- Al1 Co3 Mn2 (Cmmm): PBEsol distance from Al to its farthest first-shell neighbor 2.842 Å
- Al1 B1 N1 P1 (Pmm2), biaxially strained by -1% in the (010) plane: r2SCAN distance from Al to its farthest first-shell neighbor 1.907 Å, lattice strain perpendicular to the (010) planes 0.880 %